First-principles data

PtCuAuIn in I-4m2; DFT (r2SCAN); density of states at the Fermi energy: 0.28 per eV per atom
chalcopyrite-ordered In0.5Ga0.5As, In vacancy defect, at the defect's most favorable μ limit; r2SCAN+rVV10 with HSE06 band edges; E_form (E_F at midgap): 2.76 eV
PdTiTe2 in P21/c; r2SCAN+rVV10; modulus of rigidity (G): 15 GPa; modulus of elasticity: 38 GPa
C12H16CoN2O8 in Imm2; r2SCAN+rVV10; calculated band gap: 1.69 eV
Li4MnNb2WO12 in P1; r2SCAN+U; Néel temperature T_N: 10 K; mean-field transition temperature T_MF: 16 K; θ_CW: -7.5 K; bandwidth of the spin-wave dispersion: 3.4 meV; maximum magnon velocity: 1.6 km s⁻¹; lowest magnon velocity: 0.69 km s⁻¹
orthorhombic dichromium boride, isolated Cu impurity; DFT (r2SCAN) (remark: it replaces Cr); dissolution energy at saturation: 1.20 eV; misfit volume ΔV: 1.3 Å³ per solute atom
LiLa(CO3)2 in C2/c; DFT (r2SCAN); second-order elastic constant C11: 148 GPa; second-order elastic constant C12: 84.1 GPa; second-order elastic constant C13: 74.7 GPa; second-order elastic constant C22: 144 GPa; second-order elastic constant C23: 77.5 GPa; second-order elastic constant C33: 141 GPa
Ba4Bi5As2 in P2/m; r2SCAN+rVV10; density of states at the Fermi level with spin-orbit coupling: 0.30 per eV per atom
beta′-molybdenum(VI) oxide in P21/c, valence-band holes; HSE06 + spin-orbit coupling; maximum S²σ/τ at room temperature: 19 ×10¹⁰ W/(m K² s); maximum S²σ/τ at 600 K: 34 ×10¹⁰ W/(m K² s); maximum S²σ/τ at 900 K: 46 ×10¹⁰ W/(m K² s)
Fm-3m NiSi2(111) on P63/mmc BN(0001); r2SCAN+rVV10 with HSE06 band edges (remark: this method failed a lab check: a barrier's change between two metals on one substrate); electron Schottky barrier: 3.17 eV; hole Schottky barrier: 2.35 eV
InSb(100) on top of AgInTe2(001), coincidence cell 2; r2SCAN+rVV10; distance between the closest film and substrate atoms: 2.72 Å
CrOSe in C2/m, temperature: 300 K; DFT (r2SCAN); phonon frequency at which cumulative κ_lat reaches 50% of the total: 63 cm-1; phonon frequency at which cumulative κ_lat reaches 90% of the total: 181 cm-1
Zr2As in P-62m; DFT (r2SCAN); Zr 4d PDOS per atom integrated over occupied states: 3.2; Zr 4d-band center vs. E_F (occupied states): -2.29 eV; As 4s PDOS per atom integrated over occupied states: 1.5; As 4s-band center vs. E_F (occupied states): -12.21 eV; As 4p PDOS per atom integrated over occupied states: 3.7; As 4p-band center vs. E_F (occupied states): -4.43 eV
ordered Sn0.5Ge0.5O2 in Pnc2; N12-SX; calculated direct gap E_g,dir: 3.698 eV
GaPoBr in P21/c, Br-on-Po antisite defect; DD-RSH-CAM (remark: further charges may be stable); ε(-/+) − E_v: 1.83 eV; E_c − ε(-/+): 0.81 eV
Sr2Sn in Pnma, Y-on-Sr substitution, growth environment most conducive to this defect, lattice site 4c (0.15, 0.25, 0.57); r2SCAN with HSE06 band edges; formation energy (charge +1, Fermi level at VBM): -0.26 eV; formation energy (charge 0, Fermi level at VBM): 0.32 eV
Cr2CoIr5 in Amm2; DFT (r2SCAN); second-order elastic constant C44: 171 GPa; second-order elastic constant C55: 110 GPa; second-order elastic constant C66: 131 GPa
Zr5Pb3Te in P63/mcm; DFT (r2SCAN) (remark: metallic, and in good metals electrons carry most of the heat); carrier thermal conductivity at room temperature according to the Wiedemann–Franz law: 11 W m-1 K-1; Pugh ratio (K/G): 1.79; compressional wave velocity: 4.32 km s⁻¹; S-wave velocity V_S: 2.44 km s⁻¹; mean acoustic wave velocity: 2.71 km s⁻¹; θ_D: 283 K; minimum lattice thermal conductivity: 0.63 W m-1 K-1
beta-BiBO in P21/c, electron transport; HSE06 + spin-orbit coupling (remark: The electrons are so heavy that they may hop rather than move in bands, which the calculation assumes); maximum S²σ/τ at room temperature: 4.9 ×10¹⁰ W/(m K² s); maximum S²σ/τ at 600 K: 3.7 ×10¹⁰ W/(m K² s); maximum S²σ/τ at 900 K: 2.9 ×10¹⁰ W/(m K² s)
Y2HfSi2 in P4/mbm; DFT (r2SCAN); density of states at the Fermi energy: 0.75 per eV per atom
Al2B12H12 in Fm-3; hybrid DFT (HSE06); calculated band gap: 4.12 eV
SrRh2Ga3 in P6/mmm; DFT (r2SCAN); ε_1 at 633 nm: 0.40; Im(ε) at 633 nm: 8.7
C3H5N5O in P21/c; hybrid DFT (HSE06); calculated band gap: 4.85 eV
Hf2TiS6 in C2/m, S vacancy defect, 4i site at (0.37, 0, 0.98); DD-RSH-CAM (remark: further charges may be stable); ε(+/2+) − E_v: 0.70 eV; E_c − ε(+/2+): 0.81 eV
HfZrS4 in C2/m, at 300 K; r2SCAN+rVV10; a-axis lattice thermal conductivity: 1.7 W m-1 K-1; b-direction phonon thermal conductivity k_ph: 13 W m-1 K-1; lattice part of the thermal conductivity along c: 11 W m-1 K-1
Zn2Te3O8 in C2/c; Meep, on r2SCAN with the gap of HSE06; efficiency η of a metalens zone (λ = 532 nm): 27.3 %
CuAgHPS4 in P1; DFT (r2SCAN) (remark: doubtful: two programs disagree under PBEsol); conduction-band effective mass: 0.62 m_0
Pb2FeO2BrCl in Cm; r2SCAN+U+rVV10; effective mass of electrons at an angle of 6° to the crystallographic a axis: 0.27 m_0; effective electron mass in the b direction: 0.47 m_0; electron m* at 6° relative to the a–b plane normal: 0.87 m_0
C5FeO5 in C2/c; HSE06+D3; smallest first-neighbour distance of carbon: 1.141 Å; longest center-to-vertex distance in the C coordination polyhedron: 1.146 Å
YAgCr2O8 in I-4, at 600 K; DFT (r2SCAN); phonon frequency at which cumulative κ_lat reaches 50% of the total: 63 cm-1; phonon frequency at which cumulative κ_lat reaches 90% of the total: 394 cm-1
K2HgSiSe4 in I-42m; DFT (PBEsol); minimum optical phonon frequency ω_min at the Γ point (imaginary modes negative): 36.98 cm-1; mean electronic dielectric constant ε_∞: 5.999; mean long-wavelength refractive index: 2.449
Pd5B2 on top of SiGe(110); DFT (r2SCAN); interface energy E_int: -0.34 J/m²